Calculated properties

Formula; Symmetry; Method; Shear modulus [GPa]; Young's modulus [GPa]; Poisson ratio; Density [g/cm³]; Hydrostatic bulk modulus [GPa]; Universal anisotropy index
Nb₃SnTa₄; P4/mmm, tetragonal; r2SCAN meta-GGA; 59.2; 160; 0.35; 12.6; 181; 0.09
Ni₃Sb; Pmmn, orthorhombic; r2SCAN meta-GGA; 57.8; 157; 0.36; 9.87; 189; 0.33
PS2; C2; r2SCAN+rVV10; 7.5; 20.1; 0.33; 2.29; 14.4; 14
CoIrRh₂; I4/mmm, tetragonal; r2SCAN meta-GGA; 153; 385; 0.26; 14.3; 271; 0.47